Q: What does r2SCAN+rVV10 give for As1 Cs2 Se2 (P2₁/c, no. 14)?
A: The E_f is -1.03 eV atom⁻¹.

Q: What does r2SCAN+rVV10 give for C₂H₈Co₂O₈P₂ (P2₁/c, no. 14)?
A: The zz component of the P electric-field-gradient tensor in its principal axis system is -3.17 ×10²¹ V/m² and the η of the EFG at P is 0.69.

Q: What does r2SCAN give for Cd2 Na3 O6 Pt1 (C2/m, no. 12)?
A: The mean Bader atomic volume of sodium is 8.0 Å³, the mean Bader atomic volume of cadmium is 14.6 Å³, the mean Bader atomic volume of platinum is 12.1 Å³ and the mean Bader atomic volume of oxygen is 13.7 Å³.

Q: What does HSE06 give for B2 Ge2 O7 (C2/m, no. 12)?
A: The theoretical Eg (direct) is 4.93 eV.

Q: What does r2SCAN give for C2 N1 Se3 Zr6 (C2/m, no. 12)?
A: The N_4d(EF) of Zr in states/(eV·Zr atom) is 1.01, the N_2p(EF) of C in states/(eV·C atom) is 0.033, the N_2p(EF) of N in states/(eV·N atom) is 0.034 and the N_4p(EF) of Se in states/(eV·Se atom) is 0.14.

Task: estimate the r2SCAN result for LaGa2Si2 (P-3m1).
Answer: second-order elastic constant C11 107 GPa, second-order elastic constant C12 56.5 GPa, second-order elastic constant C13 49.7 GPa, second-order elastic constant C33 129 GPa, second-order elastic constant C44 45.6 GPa and second-order elastic constant C14 14.7 GPa

Task: estimate the r2SCAN result for Pt5Cu2Sn (Pbam).
Answer: N_5d(EF) of Pt in states/(eV·Pt atom) 0.61, N_3d(EF) of Cu in states/(eV·Cu atom) 0.33, N_5s(EF) of Sn in states/(eV·Sn atom) 0.094 and N_5p(EF) of Sn in states/(eV·Sn atom) 0.41

Q: What does r2SCAN give for As2 O6 Ti1 Zn1 (Cm, no. 8)?
A: The powder SHG coefficient is 5.72 pm/V, the maximum second-order NLO coefficient d for co-polarized fundamental and SH waves is 9.38 pm/V and the Miller's delta is 0.168 pm/V.

Task: estimate the r2SCAN+rVV10 result for As6 Ba1 Sr8 (R3̄, no. 148).
Answer: second-order elastic constant C15 7.5 GPa

Task: estimate the r2SCAN with spin–orbit coupling result for holes in Ag3 S2 Se2 V1 (Cmm2, no. 35) (remark: The undoped crystal's own electrons and holes change the coefficient by 10 μV/K or more up to 10¹⁸ per cm³ at 600 K and up to 10¹⁹ at 900 K, and the second set's often at heavier doping and lower temperature too. Those values hang on the gap, and on giving electrons and holes the same relaxation time. r2SCAN usually makes a gap too narrow. HSE06 gives these bands a gap of 1.57 eV).
Answer: thermoelectric power at 300 K and a carrier density of 1e+18 cm⁻³ 527 μV K⁻¹, thermoelectric power at 300 K and a carrier density of 1e+19 cm⁻³ 336 μV K⁻¹, thermoelectric power at 300 K and a carrier density of 1e+20 cm⁻³ 179 μV K⁻¹ and thermoelectric power at 300 K and a carrier density of 1e+21 cm⁻³ 67 μV K⁻¹

Task: estimate the r2SCAN+rVV10 result for a Ge1 Sb1 Te3(101̄4) slab (R3̄, no. 148) (top layer Te, then Ge, from the bulk band edges).
Answer: surface ionization potential 5.02 eV

Task: estimate the r2SCAN+rVV10 result for C₁₀H₂I₂O₂S₂ (P2₁/c, no. 14).
Answer: theoretical band gap Eg 1.07 eV